DFT results

When B2 NiAl in Pm-3m is calculated with r2SCAN, the wavelength (dip in reflectance) is 630 nm and the reflectance (dip in reflectance) is 30 %.